Simulation summary

[vdW-DF-cx] Ba4LiZn (space group P4/mmm): ΔHf = -0.05 eV atom⁻¹
[r2SCAN] MnAg2Au9 (space group P4/mmm): average Bader charge of Mn = 1.10 e, average Bader charge of Ag = 0.29 e, average Bader charge of Au = -0.19 e
[r²SCAN+SOC] ordered Si0.4375Ge0.5625 (space group P3m1), +0.8% uniaxial strain parallel to [0001]: V/N = 21.6 Å^3/atom
[HSE06] MgTiNi4 (space group F-43m): V/N = 12.3 Å^3/atom